DFT results

Compound & Symmetry & Method & Remark & Result \\
\hline
MoCu & R-3m & EAM (force field) & - & unit cell volume (hexagonal axes, Z = 3) 91.42 Å³ \\
Y$_{6}$FeSb$_{2}$ & P-62m & PBE & - & unit cell volume 244.8 Å³; number of formula units Z 1; volume per atom 27.20 Å³ \\
CdGa$_{2}$Te$_{2}$Se$_{2}$ & C2 & PET-OMat-S (machine-learned potential) & - & unit cell volume (14 atoms) 425.9 Å³; volume per atom 30.42 Å³ \\
TiSi$_{2}$C$_{3}$ & P3m1 & LDA & - & unit cell volume 131.1 Å³; number of formula units Z 2 \\
TiMnRh$_{2}$ & P4/mmm & LDA & not the ground state; doubtful: it relaxed to a cell whose proportions differ from the given one's by over 8% & unit cell volume 52.71 Å³; number of formula units Z 1; volume per atom 13.18 Å³ \\
TiCo$_{4}$Al$_{5}$ & P4/mmm & PBEsol & - & unit cell volume 121.4 Å³; number of formula units Z 1 \\
Sr2Ga3 & Cmcm & MACE-MPA-0 (machine-learned potential) & - & unit cell volume (20 atoms) 567.2 Å³ \\
GaAlN2 & P4/mmm & PET-OMat-S (machine-learned potential) & - & unit cell volume 36.39 Å³; number of formula units Z 1; volume per atom 9.097 Å³ \\
Cr3Si-type Mo$_{3}$Al & - & PBE & - & unit cell volume 122.5 Å³; number of atoms in the cell 8 \\
orthorhombic Bi2Se3 & Pnma & HSE06 & - & unit cell volume 598.5 Å³; number of atoms in the cell 20 \\
AlSb & F-43m & r²SCAN & - & unit cell volume (Z = 4) 235.7 Å³ \\
Ag3(NO3)Se & P213 & r²SCAN+rVV10 & - & unit cell volume 509.8 Å³; number of formula units Z 4; volume per atom 15.93 Å³ \\
Na$_{2}$SnSe$_{2}$ & Pnma & r²SCAN+rVV10 & - & unit cell volume (20 atoms) 538.0 Å³; volume per atom 26.90 Å³ \\
BGaAlP$_{3}$ & Imm2 & PBEsol & - & unit cell volume (Z = 2) 205.4 Å³; volume per atom 17.12 Å³ \\
Li$_{5}$Mg & P-62m & PBE & - & unit cell volume (6 atoms) 120.9 Å³; volume per atom 20.15 Å³ \\
CaFeCoP$_{2}$ & I-4m2 & rMS-RPBEl & doubtful: it relaxed to a cell whose proportions differ from the given one's by over 8% & unit cell volume 151.5 Å³; number of formula units Z 2 \\
C54 TiGe2 & Fddd & PBEsol & - & unit cell volume (24 atoms) 371.8 Å³ \\
SnGe$_{3}$SSe$_{2}$Te & Pmm2 & PBEsol & - & unit cell volume 189.5 Å³; number of formula units Z 1; volume per atom 23.68 Å³ \\
ZrCrSi & Pnma & r²SCAN & - & unit cell volume 197.2 Å³; number of atoms in the cell 12 \\
ZrPd2Cu & I4/mmm & PBEsol & - & unit cell volume (8 atoms) 121.4 Å³ \\
Zr$_{2}$SbSe$_{6}$ & P-31m & r²SCAN+rVV10 & - & unit cell volume (Z = 1) 236.8 Å³ \\
ScAsS$_{4}$ & I-4 & LDA & doubtful: it relaxed to a cell whose proportions differ from the given one's by over 8% & unit cell volume (Z = 2) 258.0 Å³ \\
Ba$_{2}$AuO$_{2}$Br & R-3m & r²SCAN+D4 & - & unit cell volume (hexagonal axes, Z = 3) 483.0 Å³ \\
AgSbS & Pnma & HSE06 & - & unit cell volume (Z = 4) 329.3 Å³ \\